Computed values

michenerite (BiPdTe); Eliashberg theory (on r²SCAN's linear response, with PBEsol's spin-orbit correction); electron–phonon coupling constant times mean square phonon energy: 64.5 meV²; r2SCAN logarithmically averaged phonon energy ħω_log, with the spin-orbit coupling correction if any: 9.9 meV